DFT results

At the r2SCAN+rVV10 level, P42/mnm GeO2(100) on I4/mcm KN3(112) shows a W_sep of 0.553 J/m², a smallest cross-interface atomic separation of 2.02 Å and a dipole potential step across the interface of 2.31 eV.